Calculated properties

W3Co2Al (space group P-1) by DFT-r2SCAN (remark: the magnetic order is undecided) => largest atomic magnetic moment 2.16 μ_B, spontaneous magnetization 0.31 T, absolute spin polarisation at the Fermi level 11 %, ferromagnetic stabilization energy relative to the lowest competing magnetic order 0.0 meV per magnetic atom
melt-quenched amorphous Si0.5Mg0.28Al0.22O1.61 by r2SCAN with HSE06's shift (remark: a learned potential made the glass) => theoretical optical band gap (Tauc) 6.17 eV, n(633 nm) 1.575
Cs3NaU2Te6 (space group C2/m) by r2SCAN+rVV10 => band center ε_5s − E_F of occupied Te states -10.53 eV, per-atom electron population of the occupied Te(5p) states 4.7, band center ε_5p − E_F of occupied Te states -1.98 eV
Rb2NaUCl6 (space group P2_1/c) by r2SCAN+U => U spin moment magnitude (with SOC) 2.61 μ_B, total spin magnetic moment with spin-orbit coupling 2.90 μB per formula unit